Simulation summary

Within derived from diffusion Monte Carlo on cohesion (with LDA's fixed nodes) and from the RPA on formation and cohesion (on r2SCAN's orbitals), magnesium aluminate spinel is found to have a cohesive-energy deficit in the random-phase approximation (RPA) of 0.23 eV/atom.
Within derived from diffusion Monte Carlo on cohesion (with LDA's fixed nodes) and from the RPA on formation and cohesion (on r2SCAN's orbitals), 3C-silicon carbide (space group F-43m, no. 216) is found to have a cohesive-energy deficit in the random-phase approximation (RPA) of 0.34 eV/atom.
Within derived from diffusion Monte Carlo on cohesion (with LDA's fixed nodes) and from the RPA on formation and cohesion (on r2SCAN's orbitals), Ba₄AlSbO₈ (space group Cmmm, no. 65) is found to have a cohesive-energy deficit in the random-phase approximation (RPA) of 0.18 eV/atom.